Compound, Symmetry, Case, Method, Moles of Li atoms taken up per mole of host formula units
NiV2O6, C2/m, element: Li, the filling of voids (a learned potential's choice of filling), 2